* Ni6GaSn (P4/mmm), spins: c: r2SCAN with spin-orbit coupling inversion energy by r2SCAN (negative if inverted) -0.36 eV